First-principles data

Formula & Space group & Functional & Shear modulus G [GPa] & Modulus of elasticity in tension [GPa] & Poisson coefficient & Mass density [g cm⁻³] & Hydrostatic bulk modulus [GPa] & Ranganathan–Ostoja-Starzewski anisotropy index \\
\hline
YMo6Se4S4 & P1 & r²SCAN & 27.7 & 72.8 & 0.31 & 6.20 & 47.1 & 5.1 \\